Within r²SCAN, Nb₃Rh₂Ir₃ (Pmmm) is found to have a plasma energy ħω_p of 4.92 eV, an RMS Fermi velocity of 4.27 ×10⁵ m/s, a ρ·λ of 9.91 ×10⁻¹⁶ Ω m², a min. plasma freq. of 4.05 eV, a maximum plasma frequency of 5.33 eV and a ρλ product along the best axis of 8.47 ×10⁻¹⁶ Ω m².

TaRu₅Ga₄ (P4/mmm) was studied in r²SCAN, where its plasma energy ħω_p equals 5.09 eV, its RMS Fermi velocity equals 5.05 ×10⁵ m/s, its ρ·λ equals 12.0 ×10⁻¹⁶ Ω m², its min. plasma freq. equals 2.90 eV, its maximum plasma frequency equals 5.89 eV and its ρλ product along the best axis equals 9.10 ×10⁻¹⁶ Ω m².

Pa₃PuO₈ (Pm3̄m) was studied in r2SCAN+U, where its plasma energy ħω_p equals 1.33 eV, its RMS Fermi velocity equals 1.56 ×10⁵ m/s, its ρ·λ equals 47.6 ×10⁻¹⁶ Ω m² and its transport spin polarization equals 100 %.

Within r²SCAN, La₂Zn₃Ge (Pmm2) is found to have a plasma energy ħω_p of 2.96 eV, an RMS Fermi velocity of 3.52 ×10⁵ m/s, a ρ·λ of 21.8 ×10⁻¹⁶ Ω m², a min. plasma freq. of 2.65 eV, a maximum plasma frequency of 3.16 eV and a ρλ product along the best axis of 18.8 ×10⁻¹⁶ Ω m².

Ba₂Au₄InGa₃ (P4̄m2) was studied in r²SCAN, where its plasma energy ħω_p equals 4.53 eV, its RMS Fermi velocity equals 5.71 ×10⁵ m/s, its ρ·λ equals 15.5 ×10⁻¹⁶ Ω m², its min. plasma freq. equals 3.94 eV, its maximum plasma frequency equals 4.80 eV and its ρλ product along the best axis equals 12.8 ×10⁻¹⁶ Ω m².

Within r²SCAN, Zn₂Ga₂Al₃ (P1̄) is found to have a plasma energy ħω_p of 9.04 eV, an RMS Fermi velocity of 12.5 ×10⁵ m/s, a ρ·λ of 7.95 ×10⁻¹⁶ Ω m², a min. plasma freq. of 8.21 eV, a maximum plasma frequency of 10.23 eV and a ρλ product along the best axis of 6.47 ×10⁻¹⁶ Ω m².

Within r2SCAN+rVV10, ordered TaTe₀.₅Se₁.₅ (P6̄m2) is found to have a plasma energy ħω_p of 1.92 eV, an RMS Fermi velocity of 2.73 ×10⁵ m/s, a ρ·λ of 39.3 ×10⁻¹⁶ Ω m², a min. plasma freq. of 0.67 eV, a maximum plasma frequency of 2.30 eV and a ρλ product along the best axis of 27.4 ×10⁻¹⁶ Ω m².

Within r²SCAN, Y3Zn3Sn2 (Cmcm) is found to have a plasma energy ħω_p of 2.33 eV, an RMS Fermi velocity of 3.34 ×10⁵ m/s, a ρ·λ of 33.6 ×10⁻¹⁶ Ω m², a min. plasma freq. of 2.26 eV, a maximum plasma frequency of 2.38 eV and a ρλ product along the best axis of 32.0 ×10⁻¹⁶ Ω m².

ScZr₆In (P4/mmm) was studied in r²SCAN, where its plasma energy ħω_p equals 2.67 eV, its RMS Fermi velocity equals 2.45 ×10⁵ m/s, its ρ·λ equals 18.5 ×10⁻¹⁶ Ω m², its min. plasma freq. equals 2.23 eV, its maximum plasma frequency equals 2.87 eV and its ρλ product along the best axis equals 15.7 ×10⁻¹⁶ Ω m².

Sc3Ni3Zn8 (Immm) was studied in r²SCAN, where its plasma energy ħω_p equals 3.76 eV, its RMS Fermi velocity equals 3.88 ×10⁵ m/s, its ρ·λ equals 14.6 ×10⁻¹⁶ Ω m², its min. plasma freq. equals 2.91 eV, its maximum plasma frequency equals 4.63 eV and its ρλ product along the best axis equals 9.82 ×10⁻¹⁶ Ω m².

Within r²SCAN, YSc3Ni2 (C2/m) is found to have a plasma energy ħω_p of 2.02 eV, an RMS Fermi velocity of 2.11 ×10⁵ m/s, a ρ·λ of 27.2 ×10⁻¹⁶ Ω m², a min. plasma freq. of 1.70 eV, a maximum plasma frequency of 2.48 eV and a ρλ product along the best axis of 18.9 ×10⁻¹⁶ Ω m².

Ba₄SnSb (I4₁/amd) was studied in r²SCAN, where its plasma energy ħω_p equals 1.86 eV, its RMS Fermi velocity equals 4.65 ×10⁵ m/s, its ρ·λ equals 72.0 ×10⁻¹⁶ Ω m², its min. plasma freq. equals 1.78 eV, its maximum plasma frequency equals 1.90 eV and its ρλ product along the best axis equals 69.8 ×10⁻¹⁶ Ω m².